DFT results

Calculations on BiPO4 [Pnma] with r²SCAN yield a cell volume (Z = 4) of 313.0 Å³. With r2SCAN+D3(BJ)+SOC, we obtain for ThCs2Cl4IBr [Cm] a cell volume (18 atoms) of 664.1 Å³. Calculations on the Mn-Rh-Au-Sn compound Mn5Rh4Au4Sn [Pmmn] with r²SCAN yield a cell volume (Z = 2) of 436.5 Å³ and a volume per atom of 15.59 Å³. With GGA-PBE, we obtain for the tantalum niobium vanadium oxide TaNbV2O10 [Pm] a cell volume of 225.6 Å³ and a number of formula units Z of 1. With GGA-PBEsol, we obtain for Cu2SbSn [Cmmm] a cell volume of 146.5 Å³ and a number of atoms in the cell of 8. Calculations on In2CuGeO6 [P21/c] with r²SCAN yield a cell volume of 218.4 Å³ and a number of atoms in the cell of 20. With GGA-PBEsol, we obtain for InGaB2N4 [Cm] a cell volume of 148.7 Å³ and a number of formula units Z of 2. With GGA-PBEsol, we obtain for ordered Cd0.4Hg0.2Zn0.4Te [R3m] a cell volume (hexagonal axes, 30 atoms) of 952.4 Å³ and a volume per atom of 31.75 Å³. With HSE12s, we obtain for the niobium zirconium carbide NbZr2C [Cmcm] a cell volume of 265.7 Å³, a number of formula units Z of 4 and a volume per atom of 16.61 Å³. With DFT-LDA, we obtain for baddeleyite-type TiO2 a cell volume (12 atoms) of 111.4 Å³. Calculations on the hafnium zirconium nitride HfZr2N3 [C2/m] with GGA-PBEsol yield a cell volume of 280.0 Å³, a number of atoms in the cell of 24 and a volume per atom of 11.67 Å³. Calculations on the calcium vanadium oxide Ca2V2O7 [P-1] with r²SCAN yield a cell volume of 289.1 Å³ and a number of formula units Z of 2. Calculations on ordered Mg0.25Cd0.75Se0.75Te0.25 [Pmm2] with PET-OMAD-S (machine-learned potential) yield a cell volume (8 atoms) of 185.2 Å³ and a volume per atom of 23.16 Å³. Calculations on Ba4Co3NiGa8 [Cm] with PET-OMat-S (machine-learned potential) yield a cell volume of 719.6 Å³ and a number of formula units Z of 2. Calculations on the calcium gold nitride Ca2AuN [R3m] with DFT-LDA yield a cell volume (hexagonal axes) of 224.5 Å³, a number of atoms in the cell of 12 and a volume per atom of 18.71 Å³. Calculations on Sc2BaOF6 [Pm] with r²SCAN yield a cell volume (Z = 1) of 141.3 Å³. Calculations on the lithium copper bismuth antimonide LiCu2Bi7Sb2 [R3m] with r2SCAN+rVV10 yield a cell volume (hexagonal axes, Z = 3) of 1045 Å³. With HSE, we obtain for the hafnium titanium gallium boride HfTi2GaB [P4/mmm] a cell volume (Z = 1) of 81.06 Å³ and a volume per atom of 16.21 Å³. With GGA-PBEsol, we obtain for the cesium titanium chloride Cs2TiCl6 [P-3m1] a cell volume (Z = 1) of 257.7 Å³. Calculations on LiCu3BeBF12 [P1] with r2SCAN+rVV10 yield a cell volume (Z = 1) of 194.8 Å³. Calculations on C4H6FeO6 [P212121] with r2SCAN+U+rVV10 yield a cell volume (68 atoms) of 617.4 Å³. Calculations on the Co-Ag compound CoAg [P-6m2] with SCAN yield a cell volume of 28.40 Å³ and a number of atoms in the cell of 2. Calculations on Al2Rb2As2O [C2/m] with DFT-LDA yield a cell volume of 316.9 Å³ and a number of formula units Z of 2. Calculations on Cu7TlGe8O8N8 [Cm] with r2SCANh yield a cell volume of 873.0 Å³ and a number of atoms in the cell of 64.